## CSi₅ [Imm2]
GGA-PBEsol results
cell volume V: 194.2 Å³
number of formula units Z: 2
volume per atom: 16.19 Å³

## CdPbTl₂Se₄ [I4̄2m]
r²SCAN+rVV10 results
unit cell volume: 449.0 Å³
number of atoms in the cell: 16
volume per atom: 28.06 Å³

## Cs₂TeI₃Cl₃ [Fmm2]
r²SCAN results
volume of the unit cell: 1464 Å³
number of atoms in the cell: 36

## Ni₂VNb [Imma]
r²SCAN results
cell volume (16 atoms): 210.0 Å³

## wurtzite boron phosphide
GGA-PBEsol results
volume of the conventional unit cell: 46.20 Å³
number of formula units Z: 2

## SnGa₂Rh₂ [P3̄m1]
HSE results
unit cell volume: 84.03 Å³
number of formula units Z: 1
volume per atom: 16.81 Å³

## Y₂Sb [P4/nmm]
HISS results
unit-cell volume (6 atoms): 168.8 Å³

## VSnYS₅ [P2₁/m]
r²SCAN+rVV10 results
conventional cell volume: 1003 Å³
number of formula units Z: 6

## zinc-blende tin carbide
RPBE results
cell volume (Z = 4): 137.0 Å³

## In₂HgO₄ [Fd3̄m]
r²SCAN results
volume of the conventional unit cell (56 atoms): 799.1 Å³

## Au₃AgPt₄W₄ [I4mm]
PET-MAD-S 1.6 (machine-learned potential) results
cell volume V: 389.0 Å³
number of atoms in the cell: 24

## GaRu₈ [I4/mmm]
SevenNet-l3i5 (machine-learned potential) results
unit cell volume: 254.2 Å³
number of atoms in the cell: 18

## wurtzite zinc oxide [P6₃mc]
GGA-PBE results
unit-cell volume: 49.34 Å³
number of formula units Z: 2

## AuCuPd₃ [C2/c]
r²SCAN results
unit cell volume: 296.6 Å³
number of formula units Z: 4

## SnSi3O8 [P3m1]
MACE-MPA-0 (machine-learned potential) results
volume of the unit cell (12 atoms): 237.2 Å³

## Mg2Cd2SSe3 [P3m1]
r²SCAN results
volume of the unit cell: 213.3 Å³
number of atoms in the cell: 8

## wurtzite HgTe [P63mc]
PBEsol+D3(BJ) results
unit cell volume (Z = 2): 135.1 Å³
volume per atom: 33.78 Å³

## SnAu₄Pd [C2/m]
r²SCAN+SOC results
conventional cell volume: 212.5 Å³
number of atoms in the cell: 12
volume per atom: 17.71 Å³

## Ta2Ni4Ir3Se [I4/mmm]
r²SCAN+rVV10 results
unit cell volume (Z = 4): 577.2 Å³

## RuAgCa₃O₆ [R3̄c]
r²SCAN results
unit cell volume (hexagonal axes): 838.2 Å³
number of formula units Z: 6

## YMnS3 [Pnma]
r²SCAN results
volume of the conventional unit cell (20 atoms): 391.6 Å³

## ordered Mg₀.₄Zn₀.₂Cd₀.₄O [Imm2]
LDA results
unit-cell volume: 263.3 Å³
number of atoms in the cell: 20

## octalithium silicate [P6₃cm]
MACE-MPA-0 (machine-learned potential) results
cell volume (30 atoms): 281.3 Å³
volume per atom: 9.377 Å³

## moschelite (mercurous iodide)
LDA results
remark: doubtful: it relaxed to a cell whose proportions differ from the given one's by over 8%
conventional cell volume: 244.6 Å³
number of atoms in the cell: 8
volume per atom: 30.58 Å³

## dinitrogen tetroxide [P1̄]
r²SCAN+rVV10 results
cell volume: 74.22 Å³
number of formula units Z: 1

## Zr₄H₇O [P4̄3m]
SevenNet-l3i5 (machine-learned potential) results
cell volume V: 118.3 Å³
number of atoms in the cell: 12

## Cu₂LiSi [Fm3̄m]
r²SCAN results
conventional cell volume (Z = 4): 185.3 Å³
volume per atom: 11.58 Å³

## AsSF [P2₁2₁2₁]
r²SCAN+rVV10 results
volume of the unit cell (12 atoms): 230.4 Å³

## WTi₂Ge₂ [P4/mbm]
r²SCAN results
unit cell volume (Z = 2): 154.7 Å³

## As₂SO₆ [C2/c]
LDA results
conventional cell volume (Z = 4): 431.4 Å³

## Be₃Ba₃As₂PH₃ [R3]
GGA-PBEsol results
conventional cell volume (hexagonal axes): 632.0 Å³
number of formula units Z: 3

## PbEu [P4/mmm]
r²SCAN+rVV10 results
unit cell volume: 60.86 Å³
number of atoms in the cell: 2